[HSE06+SOC] Rb₂CdO₂ (space group Pbcn), electrons in the conduction band: highest power factor normalised by the relaxation time at 300 K = 2.6 ×10¹⁰ W/(m K² s), highest power factor normalised by the relaxation time at 600 K = 7.1 ×10¹⁰ W/(m K² s), highest power factor normalised by the relaxation time at 900 K = 13 ×10¹⁰ W/(m K² s)
[DFT (PBEsol)] ScGeSe (space group P4/nmm): calculated band gap = 0.0 eV